Task: estimate the r²SCAN result for ScRh3Ge2 in P63/mmc.
Answer: E_above_hull 9 meV per atom, crystal binding energy relative to isolated atoms 5.52 eV atom⁻¹, DOS at E$_F$ 0.32 per eV per atom, γ$_{band}$ 4.50 mJ/(mol K²) and mass density 9.12 g/cm3